DFT results

[r²SCAN+rVV10] C20H12ClFO2S (space group P-1, no. 2): Cl quadrupolar coupling constant C_Q (absolute value) = 68.9 MHz, highest pure quadrupole resonance frequency of chlorine = 34.5 MHz, EFG V_zz (F) = 27.1 ×10²¹ V/m², (V_xx − V_yy)/V_zz at the F site = 0.20
[r2SCAN] ruthenarsenite (ruthenium arsenide): As quadrupolar coupling constant C_Q (absolute value) = 82.6 MHz, highest pure quadrupole resonance frequency of arsenic = 42.1 MHz
[r2SCAN] GaGeV8S16 (space group P-4m2, no. 115): Ge quadrupolar coupling constant C_Q (absolute value) = 2.51 MHz, highest pure quadrupole resonance frequency of germanium = 0.395 MHz
[r2SCAN] Ca4Pd3Zn (space group I4/mcm, no. 140): Zn quadrupolar coupling constant C_Q (absolute value) = 4.19 MHz, highest pure quadrupole resonance frequency of zinc = 1.26 MHz
[r2SCAN] CaCo4Ge6 (space group I-42m): Co quadrupolar coupling constant C_Q (absolute value) = 37.7 MHz, highest pure quadrupole resonance frequency of cobalt = 7.64 MHz
[r²SCAN+rVV10] Ti2SbTe2 (space group R-3m, no. 166): Sb quadrupolar coupling constant C_Q (absolute value) = 71.0 MHz, highest pure quadrupole resonance frequency of antimony = 21.3 MHz, EFG V_zz (Te) = -5.41 ×10²¹ V/m², (V_xx − V_yy)/V_zz at the Te site = 0.00
[r²SCAN+rVV10] HfSbTe (space group Immm): Sb quadrupolar coupling constant C_Q (absolute value) = 354 MHz, highest pure quadrupole resonance frequency of antimony = 104 MHz, EFG V_zz (Te) = 2.87 ×10²¹ V/m², (V_xx − V_yy)/V_zz at the Te site = 0.39
[r2SCAN] Rb2ScInO4 (space group P-3m1, no. 164): Sc quadrupolar coupling constant C_Q (absolute value) = 20.3 MHz, highest pure quadrupole resonance frequency of scandium = 4.34 MHz, EFG V_zz (In) = 5.76 ×10²¹ V/m², (V_xx − V_yy)/V_zz at the In site = 0.00, In quadrupolar coupling constant C_Q (absolute value) = 107 MHz, highest pure quadrupole resonance frequency of indium = 17.9 MHz
[r2SCAN] Ca4Hg3Sb (space group I4/mmm): Sb quadrupolar coupling constant C_Q (absolute value) = 56.8 MHz, highest pure quadrupole resonance frequency of antimony = 17.0 MHz
[r²SCAN+rVV10] Rb3Bi3ZrS8 (space group R-3m, no. 166): Bi quadrupolar coupling constant C_Q (absolute value) = 47.1 MHz, highest pure quadrupole resonance frequency of bismuth = 7.53 MHz, EFG V_zz (Zr) = 2.31 ×10²¹ V/m², (V_xx − V_yy)/V_zz at the Zr site = 0.00, Zr quadrupolar coupling constant C_Q (absolute value) = 9.82 MHz, highest pure quadrupole resonance frequency of zirconium = 2.95 MHz
[r²SCAN+rVV10] Au2InAlTe4 (space group I-4, no. 82): Al quadrupolar coupling constant C_Q (absolute value) = 0.067 MHz, highest pure quadrupole resonance frequency of aluminum = 0.020 MHz, EFG V_zz (Te) = -13.8 ×10²¹ V/m², (V_xx − V_yy)/V_zz at the Te site = 0.90
[r²SCAN+rVV10] C26H36Al2Cl6N2 (space group P-1, no. 2): Al quadrupolar coupling constant C_Q (absolute value) = 7.03 MHz, highest pure quadrupole resonance frequency of aluminum = 2.09 MHz
[r2SCAN] GdCo2In (space group Pmma, no. 51): In quadrupolar coupling constant C_Q (absolute value) = 92.5 MHz, highest pure quadrupole resonance frequency of indium = 15.3 MHz
[r2SCAN] LaCoNiP2 (space group I-4m2): Co quadrupolar coupling constant C_Q (absolute value) = 30.2 MHz, highest pure quadrupole resonance frequency of cobalt = 6.48 MHz, EFG V_zz (Ni) = -2.00 ×10²¹ V/m², (V_xx − V_yy)/V_zz at the Ni site = 0.00, Ni quadrupolar coupling constant C_Q (absolute value) = 7.83 MHz, highest pure quadrupole resonance frequency of nickel = 3.92 MHz
[r2SCAN] Sc2Cu3Al (space group P63/mmc, no. 194): Cu quadrupolar coupling constant C_Q (absolute value) = 6.97 MHz, highest pure quadrupole resonance frequency of copper = 3.90 MHz, EFG V_zz (Al) = 0.27 ×10²¹ V/m², (V_xx − V_yy)/V_zz at the Al site = 0.00, Al quadrupolar coupling constant C_Q (absolute value) = 0.964 MHz, highest pure quadrupole resonance frequency of aluminum = 0.289 MHz
[r2SCAN] ScPdCu (space group Cmcm, no. 63): Pd quadrupolar coupling constant C_Q (absolute value) = 126 MHz, highest pure quadrupole resonance frequency of palladium = 36.5 MHz, EFG V_zz (Cu) = 4.98 ×10²¹ V/m², (V_xx − V_yy)/V_zz at the Cu site = 0.03, Cu quadrupolar coupling constant C_Q (absolute value) = 26.5 MHz, highest pure quadrupole resonance frequency of copper = 13.2 MHz
[r2SCAN] Ba3LaAl2O8 (space group P2/c, no. 13): Al quadrupolar coupling constant C_Q (absolute value) = 1.68 MHz, highest pure quadrupole resonance frequency of aluminum = 0.475 MHz
[r²SCAN+rVV10] CuC3N3H4Cl (space group P-1, no. 2): Cl quadrupolar coupling constant C_Q (absolute value) = 12.0 MHz, highest pure quadrupole resonance frequency of chlorine = 6.14 MHz
[r2SCAN] Ba2ZnAlF9 (space group Pnma, no. 62): Al quadrupolar coupling constant C_Q (absolute value) = 1.11 MHz, highest pure quadrupole resonance frequency of aluminum = 0.310 MHz
[r2SCAN] Sr2CaPt7Si2 (space group R-3m, no. 166): Ca quadrupolar coupling constant C_Q (absolute value) = 1.63 MHz, highest pure quadrupole resonance frequency of calcium = 0.349 MHz, EFG V_zz (Si) = -2.92 ×10²¹ V/m², (V_xx − V_yy)/V_zz at the Si site = 0.00
[r2SCAN] CoGe (cobalt monogermanide) (space group P63/mmc, no. 194): Ge quadrupolar coupling constant C_Q (absolute value) = 17.3 MHz, highest pure quadrupole resonance frequency of germanium = 2.89 MHz
[r2SCAN] Pt3BiSbSe2 (space group C2/m): Sb quadrupolar coupling constant C_Q (absolute value) = 86.6 MHz, highest pure quadrupole resonance frequency of antimony = 26.0 MHz, EFG V_zz (Se) = 3.84 ×10²¹ V/m², (V_xx − V_yy)/V_zz at the Se site = 0.96
[r2SCAN] La4MgAl (space group C2/m, no. 12): Al quadrupolar coupling constant C_Q (absolute value) = 1.55 MHz, highest pure quadrupole resonance frequency of aluminum = 0.456 MHz
[r2SCAN] Zr5BSb3 (space group P63/mcm): Sb quadrupolar coupling constant C_Q (absolute value) = 172 MHz, highest pure quadrupole resonance frequency of antimony = 47.6 MHz